{"formula": "Y6ZnGe2S14", "sg": "P3", "xc": "r2SCAN meta-GGA", "remark": "signs depend on the cell's orientation", "piezoelectric stress coefficient (e11) [C/m²]": -0.06, "piezoelectric stress coefficient (e14) [C/m²]": 0.06, "piezoelectric stress coefficient (e15) [C/m²]": 0.10, "piezoelectric stress coefficient (e22) [C/m²]": -0.05, "piezoelectric stress coefficient (e31) [C/m²]": 0.25, "piezoelectric stress coefficient (e33) [C/m²]": -1.98}
{"formula": "Y3BiTe2", "sg": "C2/m", "xc": "DFT (PBEsol)", "volume [Å³/atom]": 28.9}
{"formula": "Mn2OsSi", "sg": "F-43m", "xc": "r2SCAN meta-GGA", "net moment [μB/atom]": 1.81}
{"formula": "Ni12Ga3Ge", "sg": "P4/mmm", "xc": "r2SCAN meta-GGA", "magnetisation [T]": 0.22, "spin polarisation at Fermi level [%]": -65}
{"formula": "Mg3Ni3Rh8Ga2", "sg": "Pm-3m", "xc": "r2SCAN meta-GGA", "energy of formation [eV/atom]": -0.37}
{"formula": "LaOBr", "sg": "P4/nmm", "case": "electrons", "xc": "r²SCAN with spin–orbit coupling", "Seebeck coefficient at 300 K (doping 1e+18 per cm³) [μV/K]": -480, "Seebeck coefficient at 300 K (doping 1e+19 per cm³) [μV/K]": -285, "Seebeck coefficient at 300 K (doping 1e+20 per cm³) [μV/K]": -115, "Seebeck coefficient at 300 K (doping 1e+21 per cm³) [μV/K]": -24}
{"formula": "Ba2LaAu", "sg": "P4mm", "xc": "r2SCAN meta-GGA", "reflectance (450 nm) [%]": 45, "reflectance (550 nm) [%]": 56, "reflectance (633 nm) [%]": 55, "reflectance (650 nm) [%]": 55}
{"formula": "Li2HgSnSSe3", "sg": "Cm", "xc": "DFT (PBEsol)", "hole mass (harmonic mean over directions) [m_e]": 0.374}
{"formula": "YRh2Ir", "sg": "R-3m", "xc": "r2SCAN meta-GGA", "mean Bader charge (Y) [e]": 1.76, "mean Bader charge (Rh) [e]": -0.52, "mean Bader charge (Ir) [e]": -0.73}
{"formula": "K3As4OBr2Cl4F7", "sg": "P1", "xc": "HSE06 hybrid DFT", "volume [Å³/atom]": 26.1}
{"formula": "Ru2Ir", "sg": "C2/m", "xc": "r2SCAN meta-GGA", "wavelength (dip in reflectance) [nm]": 660, "reflectance (dip in reflectance) [%]": 64}
{"formula": "SrHg5Bi4", "sg": "P-3m1", "xc": "r2SCAN meta-GGA", "density of states within about 0.2 eV of the Fermi level [states/eV per atom]": 0.365}
{"formula": "α-lithium ditellurite", "xc": "r²SCAN+rVV10", "energy above hull [meV/atom]": 0.0, "cohesive energy [eV/atom]": 4.08, "density [g/cm³]": 4.77, "formation energy with spin-orbit coupling [eV/atom]": -1.566}
{"formula": "zinc aluminate spinel", "sg": "Fd-3m", "xc": "DFT (PBEsol)", "calculated smallest direct gap [eV]": 3.983}
{"formula": "Pb4(CO3)Cl6·H2O", "sg": "P2_1/m", "case": "neutral C vacancy defect, C-rich", "xc": "r²SCAN+rVV10", "unrelaxed formation energy [eV]": 10.25, "change of net moment [μB]": 2}
{"formula": "Mg2MnIrO6", "sg": "R3", "xc": "HSE06 hybrid DFT", "sizes of the largest moments within atomic spheres (Mn) [μB]": 2.99, "sizes of the largest moments within atomic spheres (Ir) [μB]": 0.60, "sizes of the largest moments within atomic spheres (O) [μB]": 0.11}